Simulation summary

Q: What does PBEsol+DMFT give for ZrNbB4 (Pmmm) (1 + 1 superlattice)?
A: The electronic heat capacity coefficient γ is 3.912 mJ/(mol K²).

Task: estimate the PBEsol+DMFT result for Co2Ru2Ni3 (R3m).
Answer: electronic heat capacity coefficient γ 86.10 mJ/(mol K²)

Task: estimate the PBEsol+DMFT result for V2CuS4 (Imm2) (at 10 GPa).
Answer: electronic heat capacity coefficient γ 13.643 mJ/(mol K²)

Q: What does PBEsol+DMFT give for CsRuO3 (R-3m) (on the lattice of RbRuO3)?
A: The electronic heat capacity coefficient γ is 6.545 mJ/(mol K²).

Task: estimate the PBEsol+DMFT result for Mg3Sc4Rh (P4/mmm).
Answer: electronic heat capacity coefficient γ 16.656 mJ/(mol K²)

Q: What does PBEsol+DMFT give for Sr2Ru2NiIrAs4 (C222)?
A: The electronic heat capacity coefficient γ is 18.64 mJ/(mol K²).

Task: estimate the PBEsol+DMFT result for ordered YTa0.5Nb0.5Sn (P-4m2) (+1.5% shear strain between [110] and [001]).
Answer: electronic heat capacity coefficient γ 9.531 mJ/(mol K²)

Q: What does PBEsol+DMFT give for TiIr3 (P63/mmc)?
A: The electronic heat capacity coefficient γ is 7.984 mJ/(mol K²).

Task: estimate the PBEsol+DMFT result for the (110) facet of NbAu4 (I4/m) (4.5 Å film).
Answer: electronic heat capacity coefficient γ 16.835 mJ/(mol K²)

Q: What does PBEsol+DMFT give for Fe4CoIr7 (Cmmm) (remark: not the ground state)?
A: The electronic heat capacity coefficient γ is 65.54 mJ/(mol K²).

Q: What does PBEsol+DMFT give for Ta2AlCo5 (C222) (+1.2% uniaxial strain along [100])?
A: The electronic heat capacity coefficient γ is 41.216 mJ/(mol K²).

Q: What does PBEsol+DMFT give for NbPt2 (I4/mmm)?
A: The electronic heat capacity coefficient γ is 3.825 mJ/(mol K²).

Task: estimate the PBEsol+DMFT result for ordered Zr0.5Ti0.5N (R-3m).
Answer: electronic heat capacity coefficient γ 2.056 mJ/(mol K²)

Task: estimate the PBEsol+DMFT result for FeIr3 (Pm-3m) (+2.25% biaxial strain in the (111) plane, other dimensions held) (remark: doubtful: differences from other cells or methods may come from unequal k-meshes, smearings or other settings).
Answer: electronic heat capacity coefficient γ 20.044 mJ/(mol K²)

Q: What does PBEsol+DMFT give for MoRuAl (I4mm)?
A: The electronic heat capacity coefficient γ is 4.011 mJ/(mol K²).

Q: What does PBEsol+DMFT give for VRh (Pmma)?
A: The electronic heat capacity coefficient γ is 9.010 mJ/(mol K²).